Within r2SCAN+rVV10, Cs2RhO3 (cesium rhodium oxide) (space group Cmcm, no. 63) is found to have an avg. Bader vol. (Cs) of 38.5 Å3, an avg. Bader vol. (Rh) of 24.9 Å3 and an avg. Bader vol. (O) of 19.2 Å3.
monolayer BiOCl/Zr (0001) was studied in r2SCAN+rVV10 (remark: the sheet didn't stay whole), where its unrelaxed separation energy per unit area equals 4.75 J m⁻², its interfacial separation d_int equals 1.84 Å, its work function Φ of the contact equals 4.36 eV and its change in vacuum level upon adsorption of the 2D material equals 3.16 eV.
AlCoF6 (aluminum cobalt fluoride) (space group R-3, no. 148) was studied in DFT-PBEsol, where its minimum optical phonon frequency ω_min at the Γ point (imaginary modes negative) equals 109.6 cm^-1.
Within MACE-MPA-0 (machine-learned potential), YZnAl (space group P-62m) is found to have a formation energy from the elements of -0.46 eV per atom.